CsInUBr6 (P-31c, No. 163) by r²SCAN+U -> saturation magnetisation μ_0M_s 0.057 T
EuAgTeF (P4/nmm, No. 129) by r2SCAN -> Voigt–Reuss–Hill shear modulus 23.40 GPa, Hill Young's modulus EH 61.21 GPa, C11 93.81 GPa, C12 32.36 GPa, C13 41.65 GPa, C33 63.89 GPa
LiPbNpCl6 (P-31c, No. 163) by HSE06 -> computed band-gap energy 3.65 eV
GaS on GeH by r²SCAN+rVV10 with HSE06 band edges -> barrier height for electrons going from GeH to GaS -0.359 eV
Al2Ge2O7 (C2/c, No. 15), Al interstitial by HSE06 (remark: further charges may be stable) -> charge-state transition level (+1/+3) referenced to the VBM 3.49 eV, charge-state transition level (+1/+3) under the CBM 2.13 eV, charge-state transition level (0/+1) referenced to the VBM 5.52 eV, charge-state transition level (0/+1) under the CBM 0.10 eV
Hf2MoFe5B2 (P4/mbm, No. 127) by r2SCAN -> ρλ along the worst axis 71.6 ×10⁻¹⁶ Ω m²
Ba2InIrO6 (C2/m, No. 12), (001) face, top layer a half-occupied layer of In, then O by r2SCAN -> sphere-integrated magnetic moment of the topmost iridium atoms 1.00 μ_B
Na3LiPu2Se6 (C2/m, No. 12) by r²SCAN+rVV10 -> E_hull 12 meV atom⁻¹, cohesive energy 3.91 eV per atom, volumetric mass density 5.79 g/cm3, formation enthalpy with spin-orbit coupling -1.540 eV per atom
ZrSi2 (Cmcm) by RPBE -> effective isotropic shear modulus μ 91.5 GPa, isotropic modulus of elasticity E 219 GPa, aggregate Poisson's ratio 0.197, C11 226 GPa, C12 72.5 GPa, C13 83.1 GPa; vs measured: Young's modulus = 234.8 GPa (ceramic, 293 K, hot pressed, grain size 20-30 um), Poisson's ratio = 0.22
Ta7Fe6 (R-3m, No. 166) by r²SCAN+DMFT at 600 K with a fixed double counting -> spectral weight on magnetic ions normalised to the total at the poorer edge of the DMFT energy gap, assigned 0 if there is no gap or a broad band sets it 0.00 %, mean persistent Fe moment (DMFT) 0.71 μ_B
Ti6IrHg (Pm-3, No. 200) by r2SCAN -> titanium electric field gradient (Vzz) -4.48 ×10²¹ V/m², Ti quadrupolar asymmetry parameter ηQ 0.82, modulus of the titanium nuclear quadrupole coupling e²Qq/h 26.8 MHz, max. NQR freq. (Ti) 5.32 MHz
Rb2Mg5As4 (Cmcm, No. 63), substitutional Al on the Mg site, Wyckoff site 8g, x = 0.14, y = 0.37, z = 0.25 by DD-RSH-CAM (remark: further charges may be stable) -> charge-state transition level (0/+1) referenced to the VBM 2.36 eV, charge-state transition level (0/+1) under the CBM 0.05 eV
ThTe3 (Cmcm, No. 63) by r²SCAN+rVV10 -> E_hull 9 meV atom⁻¹, cohesive energy 4.60 eV per atom, volumetric mass density 7.00 g/cm3, formation enthalpy with spin-orbit coupling -1.128 eV per atom; vs measured: ThTe3 (monoclinic, P21/m): density = 7.4 g/cm³ (pycnometric)
LaYPd6 (P4/mmm) by r2SCAN -> average Bader charge of La 1.46 e, average Bader charge of Y 1.74 e, average Bader charge of Pd -0.53 e
PdAu2Zn2 (R-3m, No. 166), at a pressure of 1.5 GPa by SevenNet-0 (machine-learned potential) -> lowest zone-centre optic mode frequency (negative when imaginary) 60.78 cm⁻¹
SrZnAsO (P-3m1, No. 164) by r²SCAN with spin–orbit coupling -> valence-band spin-splitting energy 0.00 meV, valence-band spin-splitting strength αv 0.00 eV Å, CB spin splitting 0.00 meV, spin-splitting coefficient αCB 0.00 eV Å
Ca3Pt5Zn6 (Pmmn, No. 59) by r2SCAN -> ρλ along the worst axis 39.2 ×10⁻¹⁶ Ω m²
orthorhombic-II HfO2, substitutional Li on the Hf site, 1 of 8 replaced by r2SCAN -> total magnetization of the cell 3 μ_B, maximum local spin moment 0.514 μ_B
Ta5Rh (P4/mmm, No. 123) by r2SCAN (remark: metallic, and in good metals electrons carry most of the heat) -> electron thermal conductivity ke at room temperature (WF law) 35 W/m·K, K/G 3.39, longitudinal acoustic velocity 4.36 km s⁻¹, shear sound velocity 2.01 km s⁻¹, mean sound velocity vm 2.26 km s⁻¹, θD 261 K, κph,min 0.70 W/m·K
Mn5Fe2Ni7 (P4/mmm, No. 123), +2.4% isotropic strain within the (001) plane by PBEsol+DMFT -> largest paramagnetic-state d-shell local moment at long times 3.587 μ_B, instantaneous d-shell moment (maximum over sites) 3.731 μ_B
HgICl2 (P-1, No. 2) by HSE06 -> computed band-gap energy 0.67 eV
orthorhombic LaInO3 (Pnma), La vacancy by r²SCAN with HSE06 band edges (remark: further charges may be stable) -> unpaired electron number in the q = +1 state 0.00, unpaired electron number in the q = -2 state 1, unpaired electron number in the q = -3 state 0.00
Ca7SnN6 (Ibam) by r2SCAN -> average Bader volume of Ca 13.7 Å^3, average Bader volume of Sn 15.7 Å^3, average Bader volume of N 20.8 Å^3
CsCl-type TiRu, hole carriers by r²SCAN with spin–orbit coupling (remark: The undoped crystal's own electrons and holes change the coefficient by 10 μV/K or more up to 10²¹ per cm³ at 300 K, up to 10²¹ at 600 K and up to 10²¹ at 900 K, and the second set's often at heavier doping and lower temperature too. Those values hang on the overlap, and on giving electrons and holes the same relaxation time. HSE06 gives these bands no gap) -> maximum PF/τ at room temperature 0.55 ×10¹⁰ W/(m K² s), maximum PF/τ at 600 K 2.3 ×10¹⁰ W/(m K² s), maximum PF/τ at 900 K 5.2 ×10¹⁰ W/(m K² s)
ZnMo2O7 (P21, No. 4) by r2SCAN -> pressure coefficient of the band gap dE_g/dP -340 meV/GPa, computed derivative of the band gap with respect to ln V 1.89 eV, computed direct band gap deformation potential ∂Eg,dir/∂ln V 1.42 eV, bulk modulus 5.6 GPa
CrMnFeSb (F-43m), 121Sb Mössbauer spectrum by r2SCAN -> Sb isomer shift δ (vs. InSb) 3.11 mm/s, Sb Mössbauer quadrupole coupling constant e²qQ 0.00 mm/s
TiOF (P41212, No. 92) by r²SCAN+U -> shortest Ti–O distance 1.84 Å, shortest Ti–F distance 2.12 Å
Gd2HfO5 (Pnma, No. 62), 300 K by r2SCAN -> phonon thermal conductivity 6.0 W/m·K, phonon thermal conductivity of the isotopically pure crystal 6.1 W/m·K, lattice thermal conductivity including grain-boundary scattering (100 nm grains) 3.5 W/m·K, lattice contribution to the thermal diffusivity 2.7 mm²/s, ρc_v 2.27 MJ/(m³ K), anharmonic linewidth/frequency (heat-capacity-weighted, %) 2.5
Cs2TlCuVTe4 (P212121, No. 19) by r²SCAN, at 300 K with vibrations -> mean atomic volume at room temperature (r²SCAN, lattice vibrations included) 39.13 Å³ per atom
SrCu2GeS4 (P3221) by r2SCAN -> highest principal lattice thermal conductivity (LTC) at room temperature from an r2SCAN phonon BTE calculation 1.77 W/m·K
BaAg10Zn2 (Fmmm, No. 69) by r2SCAN -> modulus of the zinc nuclear quadrupole coupling e²Qq/h 6.82 MHz, max. NQR freq. (Zn) 1.85 MHz
CuAl6(PO4)4(OH)8·4H2O (P-1, No. 2) by r2SCAN -> bulk elastic modulus 86 GPa